Sr2FeO3Cl [P4/nmm], at 300 K
functional: r2SCAN+U
frequency below which heat is carried in 100 nm grains (50%): 85 cm-1
frequency below which heat is carried in 100 nm grains (90%): 335 cm-1

CsLiHgS2 [Cmme, orthorhombic], vacant Hg site
functional: r2SCAN+rVV10 with HSE06 band edges
transition level above valence band (+1/0): 0.59 eV
transition level below conduction band (+1/0): 2.90 eV
transition level above valence band (0/-2): 1.61 eV
transition level below conduction band (0/-2): 1.88 eV

alpha-MgCl2, free holes
functional: HSE06 + SOC
highest power factor over relaxation time (300 K): 10 ×10¹⁰ W/(m K² s)
highest power factor over relaxation time (600 K): 27 ×10¹⁰ W/(m K² s)
highest power factor over relaxation time (900 K): 48 ×10¹⁰ W/(m K² s)

Y2O2(O2) [C2/m, monoclinic]
functional: r2SCAN
lattice thermal conductivity in its best direction at 300 K by the Boltzmann equation in r2SCAN: 18.71 W/(m K)

CuGa3O6 [Pc, monoclinic]
functional: r2SCAN
net magnetic moment: 0.00 μB/atom

LaAuTeS [R-3m, rhombohedral]
functional: r2SCAN+rVV10
bulk modulus: 47 GPa

LiNi2Si [Fm-3m, cubic]
functional: PBEsol
density of states within about 0.2 eV of the Fermi level: 0.575 states/eV per atom
mean Fermi velocity: 5.127 10⁵ m/s

Rb2PdTeS [Imm2, orthorhombic]
functional: rev-vdW-DF2
density: 4.76 g/cm³
energy above competing phases: 31 meV/atom

Cu2GaAlO4 [P-3m1], at 300 K
functional: r2SCAN
cubic forces at classical thermal displacements percent of harmonic: 16
four phonon percent of heat carrying phonons scattering: 9
tunnelling percent of conductivity: 1

alpha-Bi2O2(SeO3), vacant Bi site, site 4c at 0.38 0.25 0.47
functional: HSE06
transition level above valence band (+1/0): 0.81 eV
transition level below conduction band (+1/0): 3.25 eV
transition level above valence band (0/-1): 1.30 eV
transition level below conduction band (0/-1): 2.76 eV
transition level above valence band (-1/-3): 1.33 eV
transition level below conduction band (-1/-3): 2.73 eV

RbAuH2I4 [I222, orthorhombic]
functional: HISS
mean electron effective mass: 0.36 m_e

RuTa2O7F [Cmmm, orthorhombic]
functional: GW (G0W0 from r2SCAN)
quasiparticle weight at valence top: 0.70
quasiparticle weight at conduction bottom: 0.69

Ni2Pt6Ga [C2/m]
functional: r2SCAN
quadrupole coupling size (Ga): 21.7 MHz
highest NQR line (Ga): 11.5 MHz

In5Ga2N7 [I-4m2, tetragonal]
functional: PBEsol
lowest optical phonon at the zone centre (negative if imaginary): 62.27 cm⁻¹

GaN, Sn dopant on a Ga site
functional: HSE06
remark: shallow levels aren't counted
only stable charge: 1 e

YPt2Al2 [P4/nmm]
functional: r2SCAN
states at the Fermi level: 0.58 per eV per atom